Simulation summary

With hybrid DFT (HSE06), we obtain for OsLa6Cl10 (space group #2) a computed energy gap of 0.63 eV. With DFT (r2SCAN), we obtain for ordered Ba0.75Sr0.25Sn2 (space group #31) a ΔE_f of -0.63 eV atom⁻¹. With r2SCAN+D3(BJ), we obtain for a sheet of NbW2S5Te (space group Cm) (2 layers) a cleavage energy E_cl of 0.50 J m⁻². Calculations on Mn2Na3Se4 (space group #15) with r2SCAN+rVV10 yield a magnetic moment per atom of 0.00 μB per atom. Calculations on Tm6BaGe7O24 (space group #11) with DFT (r2SCAN) (remark: 4f levels left out) yield an E_above_hull of 17 meV per atom and a density of 6.49 g/cc. With r2SCAN with HSE06 band edges, we obtain for a sulfur-site vacancy (V(S)) in ordered ZnSe0.875S0.125 (space group #216) a ZPL position for electron capture by a center of charge +1 of 1.50 eV, a mean energy of the phonons coupled to electron capture by a center of charge +1 of 10 meV and a classical ΔE_b for nonradiative electron capture at charge +1 of 0.02 eV. With r2SCAN+U, we obtain for Pu2CdCuO8 (space group #65) a principal EFG component V_zz at the Cu site of 15.6 ×10²¹ V/m², an electric field gradient asymmetry η at the copper nucleus of 0.15, an unsigned quadrupole coupling constant (QCC) of Cu of 82.8 MHz, a highest nuclear quadrupole resonance frequency of copper of 41.5 MHz, a principal EFG component V_zz at the Cd site of -19.6 ×10²¹ V/m² and an electric field gradient asymmetry η at the cadmium nucleus of 0.24. With DFT (r2SCAN), we obtain for BaAu4Ga4 (space group P42/nmc) an electron occupation of the 4p subshell per gallium atom of 2.3 and a centre of gravity of the occupied Ga 4p states with respect to the Fermi energy of -3.50 eV. With hybrid DFT (HSE06), we obtain for nitrogen incorporated on the selenium sublattice (N(Se)) in 1T-HfSe2 (space group #164) a trap level E_t − E_v (0/−) of 0.01 eV and a trap depth E_c − E_t (0/−) of 1.16 eV. Calculations on Ga4AgMg3 (space group #71) with DFT (r2SCAN) yield a N(E_F) of 0.29 per eV per atom. With r2SCAN+rVV10, we obtain for Np2AcNa3Te6 (space group #12) a magnetic moment per atom of 0.67 μB per atom. With DFT (r2SCAN), we obtain for Fe12Dy2P7 (space group #6) a Dy 5d PDOS at E_F (states/eV/Dy atom) of 0.30, a Fe 3d PDOS at E_F (states/eV/Fe atom) of 0.67 and a P 3p PDOS at E_F (states/eV/P atom) of 0.12. Calculations on Zn3Cu8Ca (space group #156) with DFT (r2SCAN) yield a principal EFG component V_zz at the Ca site of -1.32 ×10²¹ V/m², an electric field gradient asymmetry η at the calcium nucleus of 0.00, an unsigned quadrupole coupling constant (QCC) of Ca of 1.30 MHz and a highest nuclear quadrupole resonance frequency of calcium of 0.278 MHz. Calculations on RhK3O4 (space group #2) with hybrid DFT (HSE06) yield a computed energy gap of 2.32 eV. With r2SCAN+U, we obtain for V8Ni2O15 (space group #15) a maximum local magnetic moment of 1.63 Bohr magnetons, a saturation magnetization of 0.47 T, a magnitude of the spin polarization at the Fermi level of 100 % and an energy of the lowest non-ferromagnetic order relative to the ferromagnetic state of -28 meV per magnetic atom. With r2SCAN+rVV10, we obtain for C9H18N2O3S (space group P-1) an E_above_hull of 144 meV per atom, an E_coh of 4.33 eV atom⁻¹ and a density of 1.39 g/cc. With DFT (r2SCAN), we obtain for Cu2RhSr (space group #166) (remark: metallic, and in good metals electrons carry most of the heat) a Pugh's ratio B/G of 2.58, a longitudinal elastic wave velocity (v_l) of 4.14 km s⁻¹, a transverse sound velocity of 2.09 km s⁻¹, a mean sound speed of 2.34 km s⁻¹, a Θ_D of 257 K and a minimum lattice contribution to the thermal conductivity of 0.63 W m-1 K-1. With DFT (r2SCAN), we obtain for GdCuO3 (space group R-3c) an effective mass of electrons of 1.50 m₀. With DFT (r2SCAN), we obtain for GaLi2Rb3F9 (space group #164) a transport spin polarization P_t of -100 %. Calculations on Ca2BeSi2O7 (space group P-421m) (at 600 K) with DFT (r2SCAN) yield an a-axis lattice thermal conductivity of 2.6 W m-1 K-1, a κ_ph ∥ b of 2.6 W m-1 K-1 and a lattice thermal conductivity along [001] of 1.7 W m-1 K-1. Calculations on Al7Ga4Pu3 (space group #12) with DFT (r2SCAN) yield a computed energy gap of 0.00 eV. With r2SCAN+U, we obtain for Ce2KCl6 (space group #15) a Ce–Cl nearest-neighbor distance of 2.89 Å and a K–Cl nearest-neighbor distance of 3.16 Å. Calculations on Ga4Ba5Se10 (space group #42) with r2SCAN+rVV10 and r2SCAN yield a Froehlich coupling parameter of the electron polaron of 2.15, a polaronic binding energy of a conduction electron of 41 meV, a polaron-renormalized electron effective mass of 0.96 m₀, a Fröhlich polaron coupling constant for holes of 4.01, a hole polaron stabilization energy of 77 meV and an average LO phonon energy of 18 meV. With HISS, we obtain for boron incorporated on the carbon sublattice (B(C)) in a sheet of LiCN4H2O (1 in 4) (remark: doubtful) an ionisation energy of 5.85 eV.